Simulation summary

Mg6AgAu3 [P2_1/m] / r2SCAN / 4d-projected electron count per Ag site in the occupied bands 9.9 / centroid of the occupied Ag 4d PDOS (EF = 0) -5.36 eV / 5d-projected electron count per Au site in the occupied bands 9.8 / centroid of the occupied Au 5d PDOS (EF = 0) -5.12 eV
MgAgAs-type ErPtSb / r2SCAN / Fröhlich α (electrons) 0.023 / Eb (electron polaron) 0.41 meV / polaron mass for electrons 0.042 m₀ / hole–LO-phonon Fröhlich coupling αh 0.055 / Eb (hole polaron) 0.95 meV / effective mass of the hole polaron 0.23 m₀
Hf5Sb [C2/m] / r2SCAN / 5d-projected electron count per Hf site in the occupied bands 3.1 / centroid of the occupied Hf 5d PDOS (EF = 0) -1.65 eV / 5s-projected electron count per Sb site in the occupied bands 1.4 / centroid of the occupied Sb 5s PDOS (EF = 0) -10.55 eV / 5p-projected electron count per Sb site in the occupied bands 3.6 / centroid of the occupied Sb 5p PDOS (EF = 0) -3.96 eV
GaCrTe3 [Pnma] / r2SCAN+rVV10 / conduction-band effective mass 1.00 m₀
Gd3Si6N11 [P4bm] / r2SCAN+U, at the ground state's structure / estimated energy of the trivalent cerium 5d state below the bottom of the conduction band 0.48 eV
C6N4 [P2_1/c], (30-2) facet / r2SCAN+rVV10 / E_surf 0.17 J/m^2
CoAl2Cr3S8 [R3m], at 600 K / r2SCAN / κL 5.9 W/mK / isotopically pure κph 5.9 W/mK / phonon thermal conductivity κph in grains of size 100 nm 3.6 W/mK / lattice component of thermal diffusivity 2.6 mm²/s / volumetric heat capacity at constant volume 2.27 MJ/(m³ K) / mode-heat-capacity-weighted average anharmonic linewidth as a percentage of frequency 1.7
Mg2PtAg [Cmmm] / HSE06 / frequency of the lowest Γ-point optical mode (negative values denote imaginary frequencies) 23.10 cm^-1
Ga2NP [Pmm2] / r2SCAN / cell volume per atom 15.4 Å³ per atom
CaAcAgTe3 [P2_1/m], self-trapped electron polaron / r2SCAN+rVV10 (remark: no self-trapped carrier was found) / polaron stabilization energy 0.00 eV
Ba3SrI4Br4 [Pm] / rev-vdW-DF2 / conduction-band effective mass 0.52 m₀
Zn2InGaCl6 [C2/c] / r2SCAN+rVV10 / zz component of the Zn electric-field-gradient tensor in its principal axis system -4.87 ×10²¹ V/m² / EFG asymmetry parameter η at the Zn site 0.10 / absolute value of eQV_zz/h at the zinc nucleus 14.4 MHz / highest-frequency Zn NQR line 4.30 MHz / zz component of the In electric-field-gradient tensor in its principal axis system -0.43 ×10²¹ V/m² / EFG asymmetry parameter η at the In site 0.49
CaCo4As2 [P4_2/mnm], (001) facet, 9.0 Å film / HSE06 / DOS near EF (about ±0.2 eV) 0.067 states/eV per atom / spin polarization ratio near the Fermi energy 98.38 %
Y2CuAuO4 [P-6m2] / r2SCAN / Cu–O nearest-neighbor distance 1.81 angstrom / Au–O nearest-neighbor distance 2.02 angstrom / Y–O nearest-neighbor distance 2.28 angstrom
Y5GaS4 [I4/m] / r2SCAN / DOS at the Fermi level 0.29 per eV per atom
Cu3Au7 [C2/m] / r2SCAN / R(450 nm) 46 % / R(550 nm) 60 % / R(633 nm) 71 % / R(650 nm) 74 %